r2SCAN+rVV10 run on F6H8N2Re (space group P-3m1) finished: VB1–VB2 splitting in the spin channel of the VBM = 0.00 eV
r2SCAN+U run on Ba3Mo2O9Sr (space group P-3m1) finished: VB1–VB2 splitting in the spin channel of the VBM = 0.00 eV
r2SCAN+rVV10 run on HgInZrI6 (space group P312) finished: VB1–VB2 splitting in the spin channel of the VBM = 0.36 eV
r2SCAN+rVV10 run on CrS3Tl3 (space group P21/m) finished: VB1–VB2 splitting in the spin channel of the VBM = 0.21 eV
r2SCAN+rVV10 run on LiNpBr6 (space group R-3) finished: VB1–VB2 splitting in the spin channel of the VBM = 0.09 eV
r2SCAN run on IIn2MnO8 (space group Cmmm) finished: VB1–VB2 splitting in the spin channel of the VBM = 0.37 eV
r2SCAN+U run on Ba2FeLaO6 (space group Fm-3m) finished: VB1–VB2 splitting in the spin channel of the VBM = 0.00 eV
r2SCAN+U run on Li5VCl8 (space group Cmmm) finished: VB1–VB2 splitting in the spin channel of the VBM = 0.00 eV